First-principles data

Ba4BiTe2I (I4/mmm) was studied in LAK, where its volume of the unit cell equals 751.0 Å³ and its number of atoms in the cell equals 16.

trigonal Be3ZnS2Te2 (P3m1, trigonal) was studied in DFT (PBEsol), where its volume of the unit cell equals 155.4 Å³ and its number of formula units Z equals 1.

rhombohedral ordered MnSe0.5S0.5 (R-3m, rhombohedral) was studied in r2SCAN+rVV10, where its volume of the unit cell (hexagonal axes) equals 219.5 Å³, its number of atoms in the cell equals 12 and its volume per atom equals 18.29 Å³.

orthorhombic Mg6La4AgAu (Fmm2, orthorhombic) was studied in hybrid DFT (HSE06), where its volume of the unit cell equals 1307 Å³ and its number of atoms in the cell equals 48.

MgZr3C (Pm-3m) was studied in MS1, where its volume of the unit cell equals 96.99 Å³ and its number of formula units Z equals 1.

Within DFT (LDA), rhombohedral ZnPbF6 (R-3, rhombohedral) is found to have a volume of the unit cell (hexagonal axes, Z = 3) of 300.2 Å³ and a volume per atom of 12.51 Å³.

Within DFT (r2SCAN), tetragonal Ra2IBrF2 (P4mm, tetragonal) is found to have a volume of the unit cell (6 atoms) of 179.1 Å³.

Within DFT (r2SCAN), monoclinic SrMnN2 (P21/c, monoclinic) is found to have a volume of the unit cell of 230.9 Å³ and a number of formula units Z of 4.

monoclinic NaSbOCl4 (C2/m, monoclinic) was studied in SevenNet-0+D3(BJ) (machine-learned potential), where its volume of the unit cell (14 atoms) equals 334.7 Å³.

antifluorite Li2O was studied in DFT (PBEsol), where its volume of the unit cell equals 95.88 Å³ and its number of atoms in the cell equals 12.

CuPt7 (Fm-3m) was studied in GFN1-xTB (tight binding), where its volume of the unit cell equals 536.8 Å³, its number of atoms in the cell equals 32 and its volume per atom equals 16.78 Å³.

Within r2SCAN+rVV10, Cs2Ca2Zn2Te7 (C2/m) is found to have a volume of the unit cell (Z = 2) of 911.6 Å³.